DFT results

Q: What does r2SCAN with spin–orbit coupling give for Cu4Mo5O17 (P-1) (remark: The undoped crystal's own electrons and holes change the coefficient by 10 μV/K or more up to 10¹⁸ per cm³ at 600 K and up to 10²⁰ at 900 K, and the second set's often at heavier doping and lower temperature too. Those values, of which some even have their sign reversed, hang on the gap, and on giving electrons and holes the same relaxation time. r2SCAN usually makes a gap too narrow. HSE06 gives these bands a gap of 1.66 eV; The holes are so heavy that they may hop rather than move in bands, which the calculation assumes)?
A: The undoped Seebeck coefficient with scattering by density of states (600 K) is -251 μV/K and the undoped Seebeck coefficient with scattering by density of states (900 K) is -206 μV/K.

Q: What does HSE06 with spin–orbit coupling give for Sr2MgSb2 (Cmc21)?
A: The undoped Seebeck coefficient with scattering by density of states (600 K) is -718 μV/K and the undoped Seebeck coefficient with scattering by density of states (900 K) is -528 μV/K.

Q: What does HSE06 with spin–orbit coupling give for AgInS2 (Pna21)?
A: The undoped Seebeck coefficient with scattering by density of states (900 K) is -889 μV/K.

Q: What does r2SCAN with spin–orbit coupling give for BaBi2Nb2O9 (I4/mmm)?
A: The undoped Seebeck coefficient with scattering by density of states (900 K) is -1030 μV/K.